Simulation summary

formula  space group  case  experiment  functional  remark  result
CN3Zr4  Pm-3m  -  -  r2SCAN meta-GGA  -  bulk modulus 256 GPa
(11-1)-oriented C4H8K2N4NiO10 surface  P2_1/c  K (out of KHO) termination above O (out of CHON), a half layer of C2O2, H2O2, ON, KHO, C, CHN (out of CHON), HO (out of KHO) and HO, from the bulk band edges  -  HSE06 hybrid DFT  -  surface ionization energy 5.51 eV
a-C79H21 (at.%, 2.713 g/cc)  -  -  -  r2SCAN+rVV10  a learned potential made the glass; the glass is under strong stress  harmonic heat capacity (100 K) 0.0786 J/(g K); harmonic heat capacity (150 K) 0.201 J/(g K); harmonic heat capacity (200 K) 0.357 J/(g K); harmonic heat capacity (250 K) 0.530 J/(g K); harmonic heat capacity (300 K) 0.709 J/(g K); harmonic heat capacity (400 K) 1.05 J/(g K)
Ba2Ga7Rh  P-4m2  -  -  r2SCAN meta-GGA  -  permittivity at 633 nm (ε1) -9.2; permittivity at 633 nm (ε2) 24
NaFe5O8  P-3c1  -  -  r2SCAN+U  -  largest atomic moment 3.95 μB; magnetisation 0.00 T; lead of parallel spins over the best other order -258 meV per magnetic atom
SmPdAs  P63mc  -  -  r2SCAN meta-GGA  -  volume 20.8 Å³ per atom
AlCl6I  P2_1  Cl_i  -  r2SCAN+rVV10 with HSE06 band edges  From another starting structure this defect rearranged the whole cell, so a lower form exists, its energies are upper limits, and its levels may be wrong  zero phonon line (electron capture at charge 0) 1.92 eV; relaxation energy (electron capture at charge 0) 1.24 eV; emission peak if radiative (electron capture at charge 0) 0.69 eV; emission width at 300 K (electron capture at charge 0) 0.61 eV
Pt(111) [Fm-3m]/BiTaO4(010) [Pnna] junction  -  -  -  r2SCAN+rVV10  -  shortest distance across 2.71 Å; interface dipole 1.42 eV
HfGe  Pnma  -  -  DFT (PBEsol)  -  volume 17.8 Å³ per atom
HgSSn  P2_1/m  electrons as charge carriers  -  r2SCAN with spin–orbit coupling  The undoped crystal's own electrons and holes change the coefficient by 10 μV/K or more up to 10²⁰ per cm³ at 300 K, up to 10²⁰ at 600 K and up to 10²⁰ at 900 K, and the second set's often at heavier doping and lower temperature too. Those values, of which some even have their sign reversed, hang on the overlap, and on giving electrons and holes the same relaxation time. r2SCAN can close a real gap. HSE06 gives these bands no gap  Seebeck coefficient at 900 K (doping 1e+18 per cm³) 27 μV/K; Seebeck coefficient at 900 K (doping 1e+19 per cm³) 23 μV/K; Seebeck coefficient at 900 K (doping 1e+20 per cm³) -22 μV/K; Seebeck coefficient at 900 K (doping 1e+21 per cm³) -97 μV/K
MgGeB2O6  C2/c  -  -  r2SCAN meta-GGA  -  gap slope with pressure 31.2 meV/GPa; calculated gap slope with log volume -6.01 eV; calculated least direct gap slope with log volume -6.93 eV; hydrostatic bulk modulus 192 GPa
Mg2O8SnWZn2  C2/m  -  -  HSE12  -  volume 11.3 Å³ per atom
CTeZr3  Cmcm  -  -  r2SCAN meta-GGA  -  colour CIELAB (L*) 75; colour CIELAB (a*) 3; colour CIELAB (b*) 8; colour CIELAB (C*) 8
Hg2MgSe4Zn  R3m  on the lattice of MgHg2ZnS4  -  HSE06 hybrid DFT  -  calculated band gap 1.34 eV
rocksalt potassium iodide  -  on the r2SCAN+rVV10 structure  band gap = 6.2 eV (B1 (NaCl-type))  G0W0@r2SCAN, plus r2SCAN's shift by spin-orbit coupling  -  calculated band gap 6.27 eV
Na3O3Sb  I-43m  Cr_Sb  -  r2SCAN with HSE06 band edges  -  zero phonon line (electron capture at charge +1) 2.88 eV; relaxation energy (electron capture at charge +1) 0.95 eV; mean phonon energy (electron capture at charge +1) 79 meV; lower bound on the Huang Rhys factor (electron capture at charge +1) 12.1; classical barrier to nonradiative capture (electron capture at charge +1) 0.98 eV; emission peak if radiative (electron capture at charge +1) 1.93 eV
RbBF4 (rubidium tetrafluoroborate)  Pnma  electrons as charge carriers  -  HSE06 with spin–orbit coupling  -  Seebeck coefficient at 900 K (doping 1e+18 per cm³) -564 μV/K; Seebeck coefficient at 900 K (doping 1e+19 per cm³) -366 μV/K; Seebeck coefficient at 900 K (doping 1e+20 per cm³) -180 μV/K
MgPdTe  F-43m  -  -  r2SCAN meta-GGA  -  lowest optical phonon at the zone centre (negative if imaginary) 110.3 cm⁻¹
Al4NiPt2Ru  Cmmm  +1% biaxial strain in the (010) plane  -  r2SCAN meta-GGA  -  density of states within about 0.2 eV of the Fermi level 0.380 states/eV per atom; energy relative to the unstrained cell 1.395 meV/atom; mean in-plane stress, positive in tension 1.383 GPa
Ir4LaMg8  I4/mmm  -  -  r2SCAN meta-GGA  metallic, and in good metals electrons carry most of the heat  bulk over shear modulus 2.68; longitudinal sound speed 4.35 km/s; transverse sound speed 2.17 km/s; mean sound speed 2.44 km/s; Debye temperature 274 K; minimum lattice thermal conductivity 0.69 W/(m K)
Cu2ZnSiS4(010) [Pmn2_1] deposited on Bi2Se3O10(110) [C2/c]  -  -  -  r2SCAN+rVV10 with HSE06 band edges  -  valence offset (film less substrate) 3.00 eV
(110)-oriented Ca2O4Ti surface  Pnma  2 O termination above TiO  -  r2SCAN meta-GGA  -  surface energy 1.28 J/m²
Fe4SnTi  F-43m  119Sn Mössbauer resonance  -  r2SCAN meta-GGA  -  isomer shift against CaSnO3 or SnO2 (Sn) 1.32 mm/s; quadrupole splitting (Sn) 0.00 mm/s
BO4Sb  F-43m  -  -  DFT (PBEsol)  -  lowest optical phonon at the zone centre (negative if imaginary) -195.4 cm⁻¹; mean electronic relative permittivity 2.843; long-wavelength refractive index (mean over directions) 1.686; birefringence (extraordinary less ordinary index) 0.000